Computed values

We ran r2SCAN+rVV10 on Rb2SSe2Zn2 (C2/m, No. 12) and found that its conventional cell volume is 377.3 Å³ and its number of atoms in the cell is 14.
When WCu4Al3 (P4/mmm) is calculated with EAM (force field) (remark: doubtful: it relaxed to a cell whose proportions differ from the given one's by over 8%), the conventional cell volume is 114.7 Å³, the number of atoms in the cell is 8 and the volume per atom is 14.33 Å³.
We ran PBEsol on Be2Hg2SSe3 (Pm, No. 6) and found that its conventional cell volume is 170.1 Å³ and its number of formula units Z is 1.
When CdZnSe2 (P3m1) is calculated with AM05, the conventional cell volume is 103.6 Å³, the number of atoms in the cell is 4 and the volume per atom is 25.90 Å³.
We ran MACE-MPA-0 (machine-learned potential) on lanthanum monoxide (LaO) (F-43m, No. 216) and found that its conventional cell volume (Z = 4) is 173.4 Å³ and its volume per atom is 21.67 Å³.
When HgSeTeZn (P3m1, No. 156) is calculated with WC, the conventional cell volume (4 atoms) is 111.8 Å³.
We ran MACE-MPA-0 (machine-learned potential) on ZrVCu2Ga4 (P4mm) and found that its conventional cell volume is 126.0 Å³, its number of atoms in the cell is 8 and its volume per atom is 15.74 Å³.
When Cd3Se3TeZn (Cm, No. 8) is calculated with Stillinger-Weber (force field), the conventional cell volume (16 atoms) is 445.4 Å³.